At the r²SCAN+rVV10 level, Ba3Au2Zn2Sb4 (P-3m1) shows a volume of the unit cell of 329.3 Å³ and a number of atoms in the cell of 11. According to r²SCAN+rVV10, V₂CrFe (Fm-3m) (remark: doubtful: a missing or small moment may come from starting with too little spin, or none) has a volume of the unit cell (Z = 4) of 187.0 Å³. According to r2SCAN, RhIn3 (Cmcm) has a volume of the unit cell of 330.9 Å³ and a number of atoms in the cell of 16. At the r2SCAN level, filled skutterudite LaRu₄Sb₁₂ shows a volume of the unit cell of 814.0 Å³ and a number of atoms in the cell of 34.